Calculated properties

Within SevenNet-0 (machine-learned potential), BaNiBiO6 (P312) is found to have a unit-cell volume (9 atoms) of 142.9 Å³.
sodium copper silver oxide (Na6CuAgO4) (R-3) was studied in PBEsol+U, where its cell volume V (hexagonal axes) equals 546.2 Å³ and its number of atoms in the cell equals 36.
Within mBEEF, intermetallic Y6Au4AlGa (I4/mmm) is found to have a cell volume V of 555.2 Å³ and a number of atoms in the cell of 24.
Within DFT (r2SCAN), indium gallium sulfide (InGaS2) (P-1) is found to have a unit cell volume of 190.6 Å³ and a number of formula units Z of 2.